DFT results

formula; space group; functional; mean polar LO phonon energy [meV]
orthorhombic IrPSe; Pca2₁; r²SCAN; 44